First-principles data

Calculations on In₆Se₇ (space group P2₁/m, no. 11) with PET-OMat-S (machine-learned potential) yield a unit-cell volume of 707.3 Å³, a number of formula units Z of 2 and a volume per atom of 27.20 Å³. Calculations on K₇Mn₂O₆Br₃ (space group P6̄, no. 174) with r2SCAN meta-GGA yield a unit-cell volume of 531.2 Å³ and a number of atoms in the cell of 18. With HSE06 hybrid DFT, we obtain for In₄PN₂Sb (space group P4̄m2, no. 115) a unit-cell volume of 175.1 Å³, a number of formula units Z of 1 and a volume per atom of 21.88 Å³. With HSE03, we obtain for Ba₃SrO₄ (space group Pm3̄m, no. 221) a unit-cell volume of 162.1 Å³ and a number of formula units Z of 1.